compound, space group, functional, absorption cross section per unit volume of a small sphere in water from 400 to 700 nm [μm²/μm³], absorption cross section per unit volume of a small sphere in water from 700 to 1350 nm [μm²/μm³]
Sr2Ag3ZnGa4, "P-4m2, tetragonal", r2SCAN, 29, 4.2
Er2Ni12P7, "P-6, hexagonal", r2SCAN, 18, 6.3
Rh2SbAs, "Pmc21, orthorhombic", r2SCAN, 13, 4.8
ZrAsS, "Immm, orthorhombic", r2SCAN, 9.1, 4.5
Sc2NiIr, "P4/mmm, tetragonal", r2SCAN, 21, 5.7
CaAg8Al4, "I4/mmm, tetragonal", r2SCAN, 18, 3.7
PdPtGa, "Pnma, orthorhombic", r2SCAN, 18, 4.6
ScHf2Sb, "Cmcm, orthorhombic", r2SCAN, 14, 6.1
Ba3In2SnBi6, "P-3m1, trigonal", r²SCAN+rVV10, 19, 4.5
BaPd2Ga2Al, "Cmcm, orthorhombic", r2SCAN, 20, 6.2
YPdPt2Ge2, "P-3m1, trigonal", r2SCAN, 23, 3.8
Zr3Ru5B2, "P4/mbm, tetragonal", r2SCAN, 7.4, 5.0
V5Ni4P4, I4/m, r2SCAN, 13, 4.6
VZn2In, "P4/mmm, tetragonal", r2SCAN, 11, 4.2
Mo2AlSi3, "P4mm, tetragonal", r2SCAN, 5.2, 4.8
Ca4Pd3Ge, Pmm2, r2SCAN, 27, 7.7